Simulation summary

Q: What does HSE give for Mg₆ZnAlSbTe₇ (space group Pma2, orthorhombic) (carriers: holes)?
A: The minimum effective mass of holes over all directions at the HSE06 level is 0.25 mₑ, the HSE06 hole effective mass along the heaviest direction is 18.99 mₑ, the assured valence-band density of states effective mass at the HSE06 level is 0.84 mₑ, the valence band complexity factor Nv*K* from HSE06 is 1.8, the assured hole Fermi surface complexity factor (HSE06) is 1.8 and the HSE06 minimum direct VB1–VB2 splitting near the VBM is 0.05 eV.

Q: What does HSE give for CuMg2InSe4 (space group Pmn21) (carriers: holes)?
A: The minimum effective mass of holes over all directions at the HSE06 level is 1.02 mₑ, the HSE06 hole effective mass along the heaviest direction is 1.83 mₑ, the assured valence-band density of states effective mass at the HSE06 level is 1.38 mₑ, the valence band complexity factor Nv*K* from HSE06 is 0.9, the assured hole Fermi surface complexity factor (HSE06) is 0.9 and the HSE06 minimum direct VB1–VB2 splitting near the VBM is 0.02 eV.